1. HgInMg in Imm2: r²SCAN, for the best-conducting or the mean polarisation energy of the lowest plasmon for the best-conducting or the mean polarisation 10.22 eV
2. C₃Cl₂Hf₂Zr₂ in P3̄m1: r²SCAN+rVV10, for the best-conducting or the mean polarisation energy of the lowest plasmon for the best-conducting or the mean polarisation 21.10 eV
3. CuLaSb₂ in P4/nmm, wavelength: 633, thickness: 10: r²SCAN+rVV10, for the best-conducting or the mean polarisation energy of the lowest plasmon for the best-conducting or the mean polarisation 14.49 eV
4. YSbSe in P4/nmm: r²SCAN, for the best-conducting or the mean polarisation energy of the lowest plasmon for the best-conducting or the mean polarisation 17.03 eV
5. HfZrBI2 in P3m1, wavelength: 633, thickness: 10: r²SCAN, for the best-conducting or the mean polarisation energy of the lowest plasmon for the best-conducting or the mean polarisation 0.97 eV, photon energy at which transitions between bands give an ε2 of 1 for the best-conducting or the mean polarisation 0.93 eV
6. silver(II) oxide in Cccm: r²SCAN, for the best-conducting or the mean polarisation (remark: above a zero of ε1 at 2.03 eV that is too damped to count) energy of the lowest plasmon for the best-conducting or the mean polarisation 3.65 eV
7. ScSe₂Y in P3̄m1, wavelength: 633, thickness: 10: PBEsol, for the best-conducting or the mean polarisation energy of the lowest plasmon for the best-conducting or the mean polarisation 17.75 eV
8. Cu₈Li₁₅Si₈ in R3m: r²SCAN, for the best-conducting or the mean polarisation (remark: above a zero of ε1 at 2.24 eV that is too damped to count) energy of the lowest plasmon for the best-conducting or the mean polarisation 15.74 eV
9. AsSr in P6₃/mmc: r²SCAN+rVV10, for the best-conducting or the mean polarisation (remark: above a zero of ε1 at 3.61 eV that is too damped to count) energy of the lowest plasmon for the best-conducting or the mean polarisation 6.96 eV
10. AlCuGa in F4̄3m: r²SCAN, for the best-conducting or the mean polarisation (remark: above a zero of ε1 at 1.96 eV that is too damped to count) energy of the lowest plasmon for the best-conducting or the mean polarisation 15.08 eV
11. BiLiSrTe in I4/mmm: r²SCAN+rVV10, for the best-conducting or the mean polarisation energy of the lowest plasmon for the best-conducting or the mean polarisation 2.34 eV
12. LiSn in Pmma: r²SCAN, for the best-conducting or the mean polarisation (remark: above a zero of ε1 at 3.61 eV that is too damped to count) energy of the lowest plasmon for the best-conducting or the mean polarisation 13.53 eV
13. Ba2Zn in I4/mmm: r²SCAN+rVV10, for the best-conducting or the mean polarisation energy of the lowest plasmon for the best-conducting or the mean polarisation 7.58 eV
14. NaSb in P4/mmm, wavelength: 288, thickness: 10: r²SCAN, for the best-conducting or the mean polarisation energy of the lowest plasmon for the best-conducting or the mean polarisation 3.67 eV
15. Cu₆S₄Tl in I4/mmm: r²SCAN, for the best-conducting or the mean polarisation energy of the lowest plasmon for the best-conducting or the mean polarisation 19.29 eV
16. Li₅NaSn₂ in R3m, wavelength: 633, thickness: 10: PBEsol, for the best-conducting or the mean polarisation energy of the lowest plasmon for the best-conducting or the mean polarisation 1.84 eV